[r2SCAN+rVV10] CuScSnTe3 (Cmcm): ∂E_g/∂p = -14.3 meV/GPa, computed change in band gap per unit volumetric strain = 0.71 eV, computed slope of the minimum direct gap vs. ln(V/V_0) = -0.26 eV, bulk modulus B = 49.4 GPa
[HSE06 hybrid DFT] Sr2IrCuN2 (Pmmm): compression modulus = 102 GPa
[r2SCAN meta-GGA] V5Ru3 (Cmmm): compression modulus = 237 GPa
[r2SCAN meta-GGA] Zr2Mo (C2/m): mean Bader charge on zirconium atoms = 0.75 e, mean Bader charge on molybdenum atoms = -1.50 e
[HSE06 hybrid DFT] ordered Na1.5Li0.5UTe3 (C2/m): computed bandgap energy = 1.56 eV
[r2SCAN+U] NbVO4 (P21/c) (remark: without LO-TO splitting): ω_max(Γ) = 811 1/cm
[r2SCAN meta-GGA] Ge2MoO7 (P1): heat of formation = -1.84 eV/atom
[HSE06 hybrid DFT] spinel Hf3N4: computed bandgap energy = 1.93 eV [experiment: Hf3N4 (cubic Th3P4 type, I-43d): band gap = 1.8 eV (nearly direct; spectroscopy combined with theory, soft X-ray spectroscopy)]
[r2SCAN meta-GGA] Ho(SeO3)Cl (Pnma): mean Bader charge on holmium atoms = 2.26 e, mean Bader charge on selenium atoms = 2.14 e, mean Bader charge on chlorine atoms = -0.77 e, mean Bader charge on oxygen atoms = -1.21 e
[DFT-LDA] CsBaIrH6 (F-43m) (remark: doubtful): orientationally averaged effective hole mass (harmonic average) = 7.535 m_e
[r2SCAN+rVV10] BaSnF6 (01-12) (R-3) deposited on Si (100) (Fd-3m), coincidence cell 3: work of separation (WoS) = 0.611 J m⁻², minimum distance across the interface d_min = 1.80 Å, interface dipole barrier = -1.03 eV
[GGA-PBEsol] Nb2S5 (Fdd2) (remark: doubtful): orientationally averaged effective hole mass (harmonic average) = 1.054 m_e
[WC] TaNb2N3 (Immm), pressurized to 3 GPa: computed bandgap energy = 0.00 eV
[r2SCAN+rVV10] Rb2AgAlAs2 (Ibam): NN Al–As separation = 2.52 Å, NN Ag–As separation = 2.82 Å, NN Rb–As separation = 3.41 Å
[r2SCAN meta-GGA] SrLaCuGe3 (Fmmm): 400–700 nm absorption cross section per volume of a sphere in water in the small-particle limit = 13 μm²/μm³, 700–1350 nm absorption cross section per volume of a sphere in water in the small-particle limit = 5.7 μm²/μm³
[r2SCAN meta-GGA] zircon-type TmVO4: electron polaron coupling constant α = 2.73, electron-polaron binding energy E_b = 174 meV, m*_pol (electron) = 2.1 m_e, α_h = 5.57, effective longitudinal optical phonon frequency = 62 meV
[r2SCAN meta-GGA] Mg3PdGa2Al3 (P-62m): heat of formation = -0.33 eV/atom
[HSE06 hybrid DFT] La2GeTe (R3m): computed bandgap energy = 0.26 eV
[r2SCAN meta-GGA] Sc6Ge (C2/m): maximum local magnetic moment = 0.29 Bohr magnetons, saturation magnetization = 0.06 T, abs((N_↑ − N_↓)/(N_↑ + N_↓)) at E_F = 16 %, min(E_non-FM) − E_FM = 4 meV per magnetic atom
[PET-OMat-S (machine-learned potential)] Sc3PdGa5 (P-62m) (remark: without LO-TO splitting): ω_max(Γ) = 233 1/cm
[r2SCAN+D4] C14H9N2Cl (P21): shear modulus of elasticity = 5 GPa, Young's modulus = 14 GPa
[PBEsol+DMFT] Nb2AlC MAX phase (P63/mmc), substitutional F on the C site, 1 out of 8: largest long-lived d-shell local moment in the paramagnetic state = 0.083 Bohr magnetons, largest instantaneous d-electron local moment = 1.709 Bohr magnetons
[r2SCAN meta-GGA] Fe6ZnP4 (Amm2): saturation magnetization = 0.53 T, spin polarization ratio at the Fermi level = -29 %
[r2SCAN+U] Ti4O5 (I4/m): second-order elastic constant C16 = -41.5 GPa
[DD-RSH-CAM] AgAlSnSe4 (I-4), substitutional As on the Se site, 1 out of 20: computed widest band gap in the vicinity of the Fermi level = 1.627 eV, computed energy gap between occupied and unoccupied states = 1.627 eV, total magnetization of the cell = 1 Bohr magnetons, maximum local spin moment = 0.420 Bohr magnetons [experiment: undoped AgAlSnSe4 (tetragonal): band gap = 1.85 eV]
[r2SCAN+rVV10] IrO2 (110) (P42/mnm) deposited on Lu2Si2O7 (010) (C2/m), coincidence cell 2 (remark: this method failed a lab check: work of separation): work of separation (WoS) = 1.20 J m⁻²
[r2SCAN meta-GGA] Gd4Zn3Si5 (Pmm2): average Bader volume per Gd atom = 18.2 Å^3, average Bader volume per Zn atom = 17.8 Å^3, average Bader volume per Si atom = 21.9 Å^3
[r2SCAN meta-GGA] KNaNbOF5 (Pna21): average Bader volume per K atom = 19.4 Å^3, average Bader volume per Na atom = 8.1 Å^3, average Bader volume per Nb atom = 9.1 Å^3, average Bader volume per O atom = 19.6 Å^3, average Bader volume per F atom = 16.4 Å^3
[r2SCAN meta-GGA] ScZnGa2 (Cmcm): mean Bader charge on scandium atoms = 1.48 e, mean Bader charge on zinc atoms = -0.29 e, mean Bader charge on gallium atoms = -0.60 e
[r2SCAN meta-GGA] Tb2O2Te (I4/mmm) (remark: 4f levels left out): formation energy relative to the convex hull = 0.0 meV/atom, theoretical density = 8.20 g/cc, spin-orbit-corrected formation energy per atom = -3.271 eV/atom
[MACE-MPA-0 (machine-learned potential)] In4GaP5 (I-4), -3% uniaxial strain along [100]: lowest zone-center optical phonon frequency (negative if imaginary) = 74.04 1/cm
[r2SCAN meta-GGA] Rh3ZnIn2 (P4/mmm): 400–700 nm absorption cross section per volume of a sphere in water in the small-particle limit = 18 μm²/μm³, 700–1350 nm absorption cross section per volume of a sphere in water in the small-particle limit = 6.0 μm²/μm³